crystal & symmetry & functional & nearest-neighbour Al–Br distance [Å] & nearest-neighbour Ge–Br distance [Å] \\
\hline
AlGeBr5 & Cc, no. 9 & r2SCAN+rVV10 & 2.27 & 2.34 \\